Simulation summary

Te2As2S in C2/m, #12 by SCAN+rVV10 → conventional cell volume (10 atoms) 254.4 Å³, volume per atom 25.44 Å³
layered alpha-LiAlO2 by r2SCAN meta-GGA → unit-cell volume (hexagonal axes, Z = 3) 95.88 Å³
MnFe in Pm-3m, #221 by r2SCAN meta-GGA (remark: doubtful) → volume of the conventional unit cell (2 atoms) 26.69 Å³
In4Bi3P in P-43m by r2SCAN+rVV10 → unit cell volume (Z = 1) 274.7 Å³, volume per atom 34.34 Å³
Hf8RuTe6 in Pmmn, #59 by r2SCAN meta-GGA → volume of the conventional unit cell (30 atoms) 759.3 Å³
Al5Se8 in F-43m, #216 by r2SCAN meta-GGA → volume of the unit cell (Z = 4) 1139 Å³
Li3TlSe3 in Pm-3m, #221 by DFT (PBEsol) → conventional cell volume (Z = 1) 167.3 Å³
LaPt5 in P6/mmm, #191 by r2SCAN meta-GGA → unit cell volume (Z = 1) 112.0 Å³
NaAcPb2S4 in Cccm, #66 by r2SCAN meta-GGA → volume of the conventional unit cell 860.3 Å³, number of formula units Z 4
SnCd6Se5Te2 in R3m, #160 by PET-MAD-S 1.6 (machine-learned potential) → cell volume V (hexagonal axes) 1327 Å³, number of atoms in the cell 42
C12H21NO4 in P1 by r2SCAN+rVV10 → unit-cell volume 630.8 Å³, number of formula units Z 2
Pa2HfSiN2 in I-4m2, #119 by r2SCAN meta-GGA → cell volume V 2256 Å³, number of formula units Z 24
GdZr4N5 in P4/nmm, #129 by r2SCAN meta-GGA → cell volume V 253.0 Å³, number of atoms in the cell 20
pyrite-type CdSe2 in Pa-3, #205 by DFT-LDA → cell volume 282.8 Å³, number of formula units Z 4, volume per atom 23.57 Å³
RhCu5Au2 in I4/mmm, #139 by r2SCAN meta-GGA → unit cell volume 213.4 Å³, number of formula units Z 2, volume per atom 13.34 Å³
Cd2Mg4Se3Te3 in P3m1, #156 by MS-B86bl → conventional cell volume 375.9 Å³, number of atoms in the cell 12